Simulation summary

| Compound | Theory | Remark | Refractive index at 633 nm |
|---|---|---|---|
| a-SiCNO (atomic ratio Si:C:N:O = 65:8:18:9, 2.671 g/cm3) | r2SCAN with HSE06's shift | a learned potential made the glass; this method failed a lab check: refractive index | 3.241 |
| amorphous Si81H19 at 2.246 g/cm³ | r2SCAN with HSE06's shift | a learned potential made the glass; this method failed a lab check: refractive index | 3.984 |
| amorphous In50Hf28Ga22 oxide | r2SCAN with HSE06's shift | a learned potential made the glass | 2.037 |
| a-In–Zn–Sn–Hf–O (24.8 at.% In, 9.8 at.% Zn, 4.1 at.% Sn, 2 at.% Hf and 59.3 at.% O) | r2SCAN with HSE06's shift | a learned potential made the glass | 2.125 |
| amorphous Si76C24 at 2.525 g/cm³ | r2SCAN with HSE06's shift | a learned potential made the glass; this method failed a lab check: refractive index | 3.936 |
| amorphous Zn74In13W13 oxide | r2SCAN with HSE06's shift | a learned potential made the glass | 2.050 |
| amorphous Si62B33H5 at 2.071 g/cm³ | r2SCAN with HSE06's shift | a learned potential made the glass; this method failed a lab check: refractive index | 3.592 |
| a-SiC0.282 (2.298 g/cm3) | r2SCAN with HSE06's shift | a learned potential made the glass; this method failed a lab check: refractive index | 3.748 |
| a-SiNOH (atomic ratio Si:N:O:H = 65:11:10:14, 2.040 g/cm3) | r2SCAN with HSE06's shift | a learned potential made the glass; this method failed a lab check: refractive index | 3.172 |
| a-SiN0.667 (2.742 g/cm3) | r2SCAN with HSE06's shift | a learned potential made the glass; this method failed a lab check: refractive index | 2.963 |
| amorphous Zn68In24W8 oxide | r2SCAN with HSE06's shift | a learned potential made the glass | 2.094 |
| amorphous In61Zn30Sn9 oxide | r2SCAN with HSE06's shift | a learned potential made the glass | 2.147 |
| amorphous In74Sn20Si6 oxide | r2SCAN with HSE06's shift | a learned potential made the glass | 2.101 |